DFT results

Within r2SCAN meta-GGA, tetragonal ScBiO3 in No. 140 is found to have a unit cell volume of 259.8 Å³, a number of formula units Z of 4 and a volume per atom of 12.99 Å³.
MnNiGa in P63/mmc was studied in PET-OMat-S (machine-learned potential), where its unit-cell volume equals 76.12 Å³ and its number of atoms in the cell equals 6.
Within r2SCAN meta-GGA, monoclinic In3Se2S2 in No. 12 is found to have a unit cell volume of 703.9 Å³ and a number of atoms in the cell of 28.
Within CHGNet 0.3.0 (machine-learned potential), cubic Ti in No. 229 is found to have a unit cell volume of 34.97 Å³ and a number of atoms in the cell of 2.
Within SevenNet-l3i5+D3(BJ) (machine-learned potential), tetragonal TaScN2O in No. 99 is found to have a unit cell volume (5 atoms) of 69.64 Å³.
Within PET-OMAD-S (machine-learned potential), trigonal W2C in No. 162 is found to have a volume of the conventional unit cell (9 atoms) of 111.2 Å³.
zinc-blende BP was studied in SCAN0, where its volume of the conventional unit cell (8 atoms) equals 91.48 Å³.
Within GFN1-xTB (tight binding), willemite-II Si3N4 is found to have a unit cell volume (28 atoms) of 291.9 Å³ and a volume per atom of 10.43 Å³.